DFT results

With r2SCAN+rVV10, we obtain for the V_Ca^{0} defect in double perovskite Ca2InO6Os (40-atom cell, chemical potentials of the pure elements) (remark: not the ground state) a formation energy E_f of 7.26 eV.
Calculations on NaAlH4 (space group I41/a) (at 300 K) with DFT (r2SCAN) yield a median free path of the heat carriers of 6.6 nm, a median vg (heat carriers) of 2.9 km/s and a thermal-conductivity-weighted median phonon lifetime of 2.5 ps.
Calculations on Al2Ga3Zn2 (space group Immm) with DFT (r2SCAN) yield an imaginary part of the interband dielectric function at 3 eV of 11 and an imaginary part of the interband dielectric function at 5 eV of 2.1.
Calculations on the (101) CSi3 surface (space group P-4m2) (terminated by Si over Si and SiC) with DFT (r2SCAN) yield an E_vac − EF of 4.61 eV.
Calculations on Br5CsMgRb2 (space group Immm) (-0.75% (100) biaxial strain) with r2SCAN+D3(BJ) yield a mean atomic volume of 36.0 Å^3/atom.
Calculations on KNpPdSe3 (space group Cmcm) with r2SCAN+rVV10 yield a maximum integrated spin magnetization within an atomic sphere of 3.10 μ_B and an energy of the most stable non-altermagnetic spin configuration with respect to the most stable altermagnetic one of -50 meV per magnetic atom.
With DFT (r2SCAN), we obtain for Ni3RhSi4 (space group Pm) a color coordinate L* of 75, an a* of -1, a b* value of 1 and a CIELAB chroma C* of 2.
Calculations on Li2O6RuTe (space group Pnn2) with DFT (r2SCAN) yield a fully spin-polarised energy range at the top of the valence band of 0.55 eV and a width of the fully spin-polarized energy window above the CBM of 1.42 eV.
Calculations on Cu2V3 (space group I4/mmm) with DFT (r2SCAN) (remark: The state that began with all its spins parallel has lost its moments, and lies 36 meV per spin above this order in r2SCAN, which is far less than parallel spins do in the model. So its spins don't follow the model, and none of these values can be relied on) yield an AFM–PM transition temperature TN of 457 K and a mean-field critical temperature of 872 K.
Calculations on CuTiF6 (space group I4/mmm) with r2SCAN+U yield a ΔEf of -2.96 eV atom⁻¹.
With PET-OMat-S (machine-learned potential), we obtain for BiIn2Sr (space group Pmmn) a ΔEf of -0.34 eV atom⁻¹.
With r2SCAN+rVV10, we obtain for Rb2ThAu6 (space group P-62m) a volumetric mass density of 9.96 g/cm^3, an energy relative to competing phases of 378 meV per atom and an E_coh per atom of 3.53 eV atom⁻¹.
Calculations on Ga2SiSr2 (space group C2/m) with DFT (r2SCAN) yield an average interband contribution to Im(ε) in the 800–2500 nm range of 17.
Calculations on Ag3S8Sc3Zr (space group R-3m) with DFT (r2SCAN) yield an E_above_hull of 42 meV per atom, an E_coh per atom of 4.81 eV atom⁻¹ and a volumetric mass density of 4.33 g/cm^3.
With r2SCAN with HSE06 band edges, we obtain for the V_B defect in cristobalite-type boron arsenate (space group I-4) (remark: further charges may be stable) a number of unpaired electrons in the +2 charge state of 1, a number of unpaired electrons in the +1 charge state of 0.00, a number of unpaired electrons in the 0 charge state of 1, a number of unpaired electrons in the -2 charge state of 1 and a number of unpaired electrons in the -3 charge state of 0.00.
With r2SCAN + SOC, we obtain for CoIr (space group R-3m) a cobalt orbital moment m_orb for S ∥ c of 0.102 μ_B.